Calculated properties

crystal, symmetry, case, theory, remark, result
Nb5VRu2, I4/mmm, -, DFT-r2SCAN, -, absorption cross section per unit volume of a small sphere in water from 400 to 700 nm 9.7 μm²/μm³; absorption cross section per unit volume of a small sphere in water from 700 to 1350 nm 3.0 μm²/μm³
HfClI3, P63mc, lattice fixed to that of TiClI3, r2SCANh, -, calculated band-gap energy 3.97 eV
Y3CoO6, Cmc21, -, r2SCAN+U, -, CBM effective mass 47.00 mₑ
Ag3Cu3P2S8, P1, "copper-site magnesium (MgCu), Wyckoff site 1a, x = 0.49, y = 0.84, z = 0.25", r2SCAN with HSE06 band edges, further charges may be stable, "zero-phonon line energy E_ZPL for capture of a hole by the defect with charge -1 2.01 eV; Franck–Condon relaxation energy on hole trapping by the -1 charge state 0.51 eV; average phonon energy for hole capture in charge state -1 31 meV; crossing-point barrier for nonradiative multiphonon hole capture by the center in charge state -1 1.10 eV; free-to-bound emission peak (radiative hole capture, initial q = -1) 1.50 eV; full width at half maximum of the emission band at 300 K for hole capture at charge -1 0.40 eV"
C8H8Br2O, P21, -, r2SCAN+rVV10, -, EFG V_zz (O) 15.3 ×10²¹ V/m²; electric field gradient asymmetry η at the oxygen nucleus 0.77; magnitude of the O quadrupole coupling constant 9.44 MHz; position of the highest-frequency peak in the oxygen NQR spectrum 2.59 MHz
LaIr2Al3, P6/mmm, "neutral Al-on-Ir antisite, 36-atom cell", DFT-r2SCAN, -, DOS near E_F (about ±0.4 eV) 0.549 states/eV per atom
amorphous Hf64La36 oxynitride with 28% N, -, -, r2SCAN+rVV10, a learned potential made the glass, mass density (ρ) 8.309 g/cc; Young's modulus 113.582 GPa; average coordination number of the cations 6.123; mean bond length ⟨d⟩ 2.285 Å; formation energy E_f -3.137 eV atom⁻¹
"Pmn21 WTe2(001)/F-43m BeSe(111)A interface, coincidence cell 2", -, -, r2SCAN+rVV10, this method failed a lab check: work of separation, ideal work of separation (W_sep) 0.350 J m-2
HgCd2Se3, Cc, cadmium-site sodium (NaCd), "the study of a defect (r2SCAN+rVV10, against HSE06's band edges)", -, "E_f(defect) at E_F = (E_V + E_C)/2 for the most favorable chemical potentials 0.81 eV; E_form (lowest-energy defect site, midgap E_F, growth conditions favouring the defect) 0.80 eV"
Mg6Pt2Au, Immm, -, DFT-r2SCAN, -, density of states at the Fermi energy including spin-orbit interaction 0.31 per eV per atom
Rb4ThPu3Se8, R-3m, -, r2SCAN+rVV10, -, spin polarization of the current 100 %
Cs3Ac2NpS6, C2/m, -, r2SCAN+rVV10, -, CBM effective mass 0.54 mₑ